Simulation summary

crystal	space group	system	functional	Gd Mössbauer isomer shift with respect to a source in SmPd₃ [mm/s]	e²qQ for Gd [mm/s]	Vzz(Gd) [×10²¹ V/m²]	quadrupole asymmetry parameter for gadolinium
trigonal Cu2 Gd1 O4 Y1	P3̄m1	155Gd nuclear gamma resonance (NGR) spectrum	r²SCAN	0.53	10.25	23.3	0.00
rhombohedral Cr1 F6 Gd1	R3̄	155Gd nuclear gamma resonance (NGR) spectrum	r²SCAN	0.60	-0.95	-2.17	0.00
tetragonal Cu1 Gd1 Ni1 Si2	I4̄m2	155Gd nuclear gamma resonance (NGR) spectrum	r²SCAN	0.54	0.39	0.88	0.00